Calculated properties

Ta2O5 (C2/m) was studied in r2SCAN, where its unit cell volume (14 atoms) equals 193.3 Å³.

Mn2V3O8 (C2/m) was studied in r2SCAN+rVV10, where its unit cell volume (26 atoms) equals 274.3 Å³ and its volume per atom equals 10.55 Å³.

Within r2SCAN+D3, LuNiC2 (Amm2) is found to have a unit cell volume (8 atoms) of 90.16 Å³.

Sc3AlN4 (R-3m) was studied in optB88-vdW, where its unit cell volume (hexagonal axes, 24 atoms) equals 256.4 Å³ and its volume per atom equals 10.68 Å³.

Within PET-OMat-S (machine-learned potential), Ni3Fe3Cu2 (Cmmm) is found to have a unit cell volume (16 atoms) of 182.4 Å³.

ZrMo2S6 (Cm) was studied in optB88-vdW, where its unit cell volume equals 351.4 Å³ and its number of formula units Z equals 2.

Within r2SCAN, Sc2SbS (R3m) is found to have a unit cell volume (hexagonal axes) of 256.7 Å³, a number of formula units Z of 3 and a volume per atom of 21.39 Å³.

Within PBE+D3(BJ), WSTe (R3m) is found to have a unit cell volume (hexagonal axes, 9 atoms) of 183.1 Å³.

Within PBE+D3(BJ), In2SeS (Cm) is found to have a unit cell volume of 890.2 Å³, a number of atoms in the cell of 32 and a volume per atom of 27.82 Å³.

Within r2SCAN, MnFeGa2 (Fm-3m) is found to have a unit cell volume (Z = 4) of 216.8 Å³.

Within MACE-MPA-0 (machine-learned potential), Fe3Mn6GeSi2 (P-3m1) is found to have a unit cell volume of 137.5 Å³ and a number of atoms in the cell of 12.

Within r2SCAN, CaY2Ge (R-3m) is found to have a unit cell volume (hexagonal axes) of 421.9 Å³ and a number of formula units Z of 3.